r²SCAN predicts that BeCdSi2P4 (#82) (at a temperature of 300 K) has a frequency below which heat is carried in 100 nm grains (50%) of 133 cm-1 and a frequency below which heat is carried in 100 nm grains (90%) of 243 cm-1.